First-principles data

DFT (PBEsol) run on tetragonal NbPd₃Zn₂ (P4/mmm, no. 123) (remark: without LO-TO splitting) finished: maximum zone-center phonon frequency (no LO-TO splitting) = 219 cm^-1
PET-MAD-S 1.6 (machine-learned potential) run on monoclinic K₂CdSiS₃Te (Cm, no. 8), at the lattice parameters of Ag₂CdSiS₃Te (remark: without LO-TO splitting) finished: maximum zone-center phonon frequency (no LO-TO splitting) = 599 cm^-1
r2SCAN+rVV10 run on orthorhombic Cs₂DyCl₅ (Pnma, no. 62) (remark: has imaginary modes; without LO-TO splitting) finished: maximum zone-center phonon frequency (no LO-TO splitting) = 300 cm^-1
PET-OMat-S (machine-learned potential) run on cubic MgSrCaFeO₆ (F-43m, no. 216) (remark: without LO-TO splitting) finished: maximum zone-center phonon frequency (no LO-TO splitting) = 724 cm^-1
DFT (PBEsol) run on Ni2AgAu (P2/m) (remark: without LO-TO splitting) finished: maximum zone-center phonon frequency (no LO-TO splitting) = 255 cm^-1
r2SCAN+U run on calcite-type FeBO₃ (remark: without LO-TO splitting) finished: maximum zone-center phonon frequency (no LO-TO splitting) = 1227 cm^-1
r2SCAN meta-GGA run on AgSiF6 (P-1) (remark: without LO-TO splitting) finished: maximum zone-center phonon frequency (no LO-TO splitting) = 811 cm^-1
r2SCAN meta-GGA run on trigonal SnTaAsO₆ (P312, no. 149) (remark: without LO-TO splitting) finished: maximum zone-center phonon frequency (no LO-TO splitting) = 778 cm^-1